Computed values

Compound; Space group; Functional; Result
LiEuSb; Pnma; r2SCAN+rVV10; "B/G ratio 1.20; longitudinal sound velocity vL 3.68 km/s; transverse sound velocity 2.31 km/s; average elastic wave velocity vm 2.54 km/s; Debye temperature (ΘD) 257 K; κ_min 0.53 W/mK"
C11H11N3O2S; P-1; r2SCAN+rVV10; "elastic constant C45 0.7 GPa; elastic constant C46 -0.2 GPa; elastic constant C56 1.5 GPa"
cubic Na2Se(111) covered by cubic Li2S(111); -; r2SCAN+rVV10; "ideal work of separation 0.35 J m⁻²; closest atomic contact across the interface 2.45 angstrom; dipole-induced potential shift at the interface 0.35 eV"
TiNi4Au; F-43m; PBEsol; electronic density of states near the Fermi level (within about 0.2 eV) 0.647 states/eV per atom
ScSiS3; R-3; r2SCAN; V/N 22.2 Å³ per atom
Ni2CuIn5; Imm2; rev-vdW-DF2; calculated energy gap 0.00 eV
SmCu2Sn2; P4/nmm; HSE06; calculated energy gap 0.00 eV
CaCoP2O7; P21/c; HSE06; calculated energy gap 5.02 eV